When A15 Mo3Al (space group Pm-3n) is calculated with DFT-LDA, the unit-cell volume is 117.2 Å³, the number of atoms in the cell is 8 and the volume per atom is 14.65 Å³.
When Zn2VO4 (space group Fd-3m) is calculated with r2SCAN meta-GGA, the unit-cell volume is 588.7 Å³ and the number of atoms in the cell is 56.
We ran PET-OMat-S (machine-learned potential) on Sr2ZrTiO6 (space group I4/m) and found that its unit-cell volume is 264.1 Å³ and its number of formula units Z is 2.
We ran rMS-RPBEl on Ti7InN2 (space group Fm-3m) and found that its unit-cell volume is 588.5 Å³ and its number of atoms in the cell is 40.
We ran r2SCAN+D3(BJ) on C16H6S6 (space group C2/c) and found that its unit-cell volume (Z = 4) is 1406 Å³.
We ran DFT (PBEsol) on Ra2TeH2 (space group I4/mmm) and found that its unit-cell volume (10 atoms) is 279.9 Å³.
We ran DFT (PBEsol) on Li2HfO3 (space group C2/c) and found that its unit-cell volume (24 atoms) is 234.4 Å³.
When MgZn2O3 (space group Imm2) is calculated with SevenNet-l3i5 (machine-learned potential), the unit-cell volume (12 atoms) is 148.2 Å³ and the volume per atom is 12.35 Å³.